First-principles data

Task: estimate the hybrid DFT (HSE06) result for Gd₃YCd₁₂ [P6̄m2, hexagonal] (remark: another spin order may be lower).
Answer: total spin moment per formula unit 22.38 μB

Q: What does DFT (r2SCAN) give for Tl₂Cr₂TeS₆ [C2/m, monoclinic]?
A: The magnetic moment is 6.00 μB/formula unit.

Q: What does DFT (r2SCAN) give for ScCuSi [Pnma, orthorhombic]?
A: The magnetic moment is 0.00 μB/formula unit.

Q: What does DFT (r2SCAN) give for LiPb2NiO6 [P1] (remark: the magnetic order is undecided)?
A: The M_tot is 1.0 μB per formula unit.

Task: estimate the PBE+U result for normal spinel ZnFe₂O₄.
Answer: magnetic moment per formula unit 0.00 μB

Q: What does TASK give for Ti₂CoIn [F4̄3m, cubic] (remark: doubtful; another spin order may be lower)?
A: The magnetic moment is 2.04 μB/formula unit.

Task: estimate the r2SCAN+rVV10 result for NiSe [C2/m, monoclinic].
Answer: net moment per formula unit 0.00 μB

Task: estimate the WC result for MnFe₅PtCo [Amm2, orthorhombic] (remark: another spin order may be lower).
Answer: magnetic moment per formula unit 17.54 μB